When the (103) surface of NdNi2Si2 (I4/mmm) is calculated with DFT-r2SCAN, the H adsorption energy (r2SCAN) is -0.51 eV, the N adsorption energy (r2SCAN) is -0.95 eV and the hydrogen adsorption energy minus nitrogen adsorption energy with the r2SCAN meta-GGA functional is 0.45 eV.